## AgInO4Zn2 in I-42m
r2SCAN meta-GGA results
volume of the conventional unit cell: 220.2 Å³
number of atoms in the cell: 16

## GeN8Sn5 in Pm
DFT (PBEsol) results
cell volume V: 218.6 Å³
number of formula units Z: 1

## Cs2KRbSe2Te4 in Cm
PET-OMAD-S (machine-learned potential) results
remark: doubtful: it relaxed to a cell whose proportions differ from the given one's by over 8%
unit-cell volume (20 atoms): 763.9 Å³

## Pb6S5Se in C2/m
TPSS results
unit cell volume (24 atoms): 650.1 Å³
volume per atom: 27.09 Å³

## BiIrRu3Se4Te3 in R3
optB86b-vdW results
unit cell volume (hexagonal axes, Z = 3): 731.5 Å³

## CrSi (chromium monosilicide) in P2_13
DFT (PBE) results
unit-cell volume (8 atoms): 96.88 Å³

## CuRhTi4 in P4/mmm
PET-OMat-S (machine-learned potential) results
cell volume: 92.95 Å³
number of formula units Z: 1
volume per atom: 15.49 Å³

## Cd2STe in P4/mmm
r2SCAN meta-GGA results
unit cell volume: 97.99 Å³
number of formula units Z: 1

## MoTa in Cmmm
DFT (PBEsol) results
unit cell volume (4 atoms): 65.46 Å³

## Au2ScSi2Y in P-6m2
r2SCAN meta-GGA results
unit cell volume (6 atoms): 113.4 Å³

## AuPt in P4/nmm
r2SCAN meta-GGA results
cell volume (Z = 2): 65.44 Å³

## Al2In3N2Sb3 in Imm2
DFT (PBE) results
unit-cell volume: 484.7 Å³
number of atoms in the cell: 20